compound & symmetry & case & functional & result & lab value \\
\hline
Li$_{7}$FeN$_{4}$ & P2$_{1}$/m & - & r2SCAN & energy above hull 0.0 meV/atom; cohesive energy 3.42 eV/atom; states at Fermi level 0.17 per eV per atom; unenhanced Sommerfeld coefficient 4.9 mJ/(mol K²); density 2.48 g/cm³ & - \\
V$_{2}$RuGe & Ama2 & - & r2SCAN & energy above hull 14 meV/atom; cohesive energy 5.32 eV/atom; states at Fermi level 0.56 per eV per atom; unenhanced Sommerfeld coefficient 5.24 mJ/(mol K²); density 8.62 g/cm³ & - \\
Ca$_{2}$La$_{3}$Sb$_{3}$O$_{14}$ & R$\bar{3}$m & - & r2SCAN & vibrational entropy (50 K) 29 J/(mol K); vibrational entropy (100 K) 110 J/(mol K); vibrational entropy (200 K) 293 J/(mol K); vibrational entropy (298 K) 449 J/(mol K); vibrational entropy (600 K) 783 J/(mol K); vibrational entropy (1000 K) 1052 J/(mol K) & - \\
CaPtGaSn & C2/m & - & r2SCAN & energy above hull 10 meV/atom; cohesive energy 4.29 eV/atom; states at Fermi level 0.29 per eV per atom; unenhanced Sommerfeld coefficient 2.72 mJ/(mol K²); density 8.43 g/cm³; formation energy with spin-orbit coupling -0.806 eV/atom & - \\
Sc5MnPt6 & Immm & - & r2SCAN & energy above hull 28 meV/atom; cohesive energy 5.99 eV/atom; states at Fermi level 0.49 per eV per atom; unenhanced Sommerfeld coefficient 13.9 mJ/(mol K²); density 11.61 g/cm³; formation energy with spin-orbit coupling -1.173 eV/atom & - \\
rock salt titanium(III) nitride (TiN) & - & shear strain of +1.2% between the [001] and [110] directions & PBEsol+DMFT & electronic heat capacity coefficient γ 2.326 mJ/(mol K²) & unstrained TiN (B1, Fm-3m): Sommerfeld coefficient 3.3 mJ/(mol K²) (low-temperature specific heat) \\
PtPd$_{2}$Mg & P4/mmm & - & r2SCAN & lowest optical phonon at the zone centre (negative if imaginary) 123.7 cm⁻¹; mean linear thermal expansion coefficient at 300 K 11.67 10⁻⁶/K; mean Grüneisen parameter at 300 K 2.163; heat capacity at constant pressure at 300 K 99.08 J/(mol K); entropy at 298.15 K 143.04 J/(mol K) & - \\
NaNbSe$_{2}$ & P6$_{3}$/mmc & - & PBEsol & entropy at 298.15 K 123.76 J/(mol K) & - \\
TiTa$_{2}$Nb$_{6}$ & C2/m & - & r2SCAN & energy above hull 14 meV/atom; cohesive energy 6.57 eV/atom; states at Fermi level 1.37 per eV per atom; unenhanced Sommerfeld coefficient 28.98 mJ/(mol K²); density 9.96 g/cm³; formation energy with spin-orbit coupling 0.009 eV/atom & - \\
La$_{2}$Ir$_{4}$GaSb$_{3}$ & P$\bar{4}$m2 & - & r2SCAN & energy above hull 21 meV/atom; cohesive energy 5.47 eV/atom; states at Fermi level 0.54 per eV per atom; unenhanced Sommerfeld coefficient 12.8 mJ/(mol K²); density 11.72 g/cm³; formation energy with spin-orbit coupling -0.766 eV/atom & - \\
YAg$_{4}$Au & F$\bar{4}$3m & - & r2SCAN & energy above hull 88 meV/atom; cohesive energy 3.40 eV/atom; states at Fermi level 0.52 per eV per atom; unenhanced Sommerfeld coefficient 7.32 mJ/(mol K²); density 10.34 g/cm³; formation energy with spin-orbit coupling -0.236 eV/atom & - \\
TiAl3-type VPt$_{3}$ & - & biaxial ε$_{∥}$ = +1.2%, (001) plane & PBEsol+DMFT & electronic heat capacity coefficient γ 14.672 mJ/(mol K²) & - \\